[r2SCAN] CsGaP2 in No. 4, temperature: 900, carriers: holes, doping: 19: input longitudinal modulus for the AMSET calculation = 63 GPa